DFT results

At the r2SCAN+rVV10 level, a cubic SiC₂N₄ (100)/cubic RuTe₂ (100) stack shows a work of interfacial separation of 1.01 J m⁻², a minimum interfacial distance of 1.97 Å and an interface dipole (ID) of 2.51 eV. At the r2SCAN+rVV10 level, an α-CaF₂ (110)/tetragonal PrOI (001) stack shows a work of interfacial separation of 0.213 J m⁻², a minimum interfacial distance of 3.35 Å and an interface dipole (ID) of -0.0415 eV. According to r2SCAN+rVV10, Pm-3m Ti3AlC(100) on Fm-3m Au(111), fit 4 has a work of interfacial separation of 3.12 J m⁻², a minimum interfacial distance of 2.51 Å and a Φ(Ti₃AlC) − Φ(Au) of -1.52 eV. According to r2SCAN+rVV10, a 1T-PtTe₂ (0001)/hexagonal Ru (0001) stack has a work of interfacial separation of 2.11 J m⁻², a minimum interfacial distance of 2.57 Å and a Φ(PtTe₂) − Φ(Ru) of -0.66 eV. According to r2SCAN+rVV10, a monoclinic Ga₂O₃ (100)/spinel ZnRh₂O₄ (100) stack has a work of interfacial separation of 1.38 J m⁻², a minimum interfacial distance of 1.95 Å and an interface dipole (ID) of 0.21 eV. According to r2SCAN+rVV10, a tetragonal HfSiS (001)/orthorhombic ThS₂ (001) stack (remark: this method failed a lab check: work of separation) has a work of interfacial separation of 0.60 J m⁻². At the r2SCAN+rVV10 level, a bct In (101)/cubic AcH₂ (110) stack shows a work of interfacial separation of 1.26 J m⁻², a minimum interfacial distance of 2.99 Å and a Φ(In) − Φ(AcH₂) of 2.09 eV. At the r2SCAN+rVV10 level, a cubic CaO (100)/cubic RbBr (100) stack shows a work of interfacial separation of 0.248 J m⁻², a minimum interfacial distance of 3.26 Å and an interface dipole (ID) of 0.555 eV. At the r2SCAN+rVV10 level, a cubic CdS (110)/rhombohedral BaSnF₆ (01-12) stack shows a work of interfacial separation of 0.602 J m⁻², a minimum interfacial distance of 2.16 Å and an interface dipole (ID) of -0.314 eV. At the r2SCAN+rVV10 level, a cubic Ge (111)/tetragonal AgAlSe₂ (110) stack shows a work of interfacial separation of 1.04 J m⁻², a minimum interfacial distance of 2.43 Å and an interface dipole (ID) of -0.08 eV. At the r2SCAN+rVV10 level, Fm-3m Co2FeAl(110) on P63/mmc MnSb(10-10) shows a work of interfacial separation of 2.50 J m⁻², a minimum interfacial distance of 2.48 Å and a Φ(Co₂FeAl) − Φ(MnSb) of 0.146 eV. According to r2SCAN+rVV10, a cubic RbBr (110)/tetragonal Rb₂HgO₂ (001) stack has a work of interfacial separation of 0.241 J m⁻², a minimum interfacial distance of 2.86 Å and an interface dipole (ID) of 1.11 eV. At the r2SCAN+rVV10 level, the CuAu (101)–CuAlO₂ (01−12) (delafossite structure) interface (remark: this method failed a lab check: a work of adhesion's change between two substrates) shows a work of separation (WoS) of 1.06 J m⁻², a work of adhesion Wad (at most 2γ_metal) of 1.06 J m⁻² and an equilibrium contact angle of 104 deg. According to r2SCAN+rVV10, a tetragonal CuAl₂ (110)/hexagonal AuSn (10-11) stack has a work of interfacial separation of 1.92 J m⁻², a minimum interfacial distance of 2.48 Å and a Φ(CuAl₂) − Φ(AuSn) of -0.208 eV. According to r2SCAN+rVV10, a tetragonal Mn₂Au (001)/trigonal Co₂AlSi₂ (0001) stack has a work of interfacial separation of 3.63 J m⁻², a minimum interfacial distance of 2.35 Å and a Φ(Mn₂Au) − Φ(Co₂AlSi₂) of -1.17 eV. At the r2SCAN+rVV10 level, a rhombohedral Sb₂Te₃ (0001)/cubic MnS (100) stack shows a work of interfacial separation of 0.40 J m⁻², a minimum interfacial distance of 3.29 Å and an interface dipole (ID) of -0.18 eV.